Simulation summary

We ran r²SCAN+rVV10 on Ge2(BO3)Br in P321 and found that its magnetic moment is 0.00 Bohr magnetons per atom. We ran HSE06 hybrid DFT on Ba2AsBr in R-3m and found that its calculated lowest direct bandgap is 1.74 eV. We ran r²SCAN+rVV10 on Sr3GaGeN2 in P21/m and found that its ratio of the largest to the intermediate principal plasma frequency is 7.3. When LaCo4B4 in P4_2/n, #86 is calculated with DFT (PBE), the V/N is 10.7 Å³/atom. We ran r²SCAN+U on Pb3W2Tc2O13 in P1 and found that its calculated lowest direct bandgap is 1.24 eV. We ran r²SCAN+rVV10 on K4CuO4 in I4/m, #87 and found that its V/N is 17.2 Å³/atom. We ran DFT (PBE) on Cr3Si-type Mo3Si (remark: doubtful) and found that its electronic density of states near the Fermi level (within about 0.2 eV) is 0.410 states/eV per atom. We ran r2SCAN meta-GGA on WMo2N3 in Cmc2_1, #36 and found that its largest Mo–ligand distance in the first coordination shell is 2.200 Å.